First-principles data

| Formula | Space group | Functional | Average longitudinal optical (LO) phonon energy [meV] |
|---|---|---|---|
| trigonal Na2PtC2 (sodium platinum carbide) | P-3m1, #164 | DFT-r2SCAN | 24 |
| alpha-Hg2MoO4 | - | r2SCAN+rVV10 and r2SCAN | 41 |
| tetragonal Ta9NbO25 (tantalum niobium oxide) | I-4, #82 | DFT-r2SCAN | 75 |
| In7GaP8 | F-43m | r2SCAN+rVV10 and r2SCAN | 43 |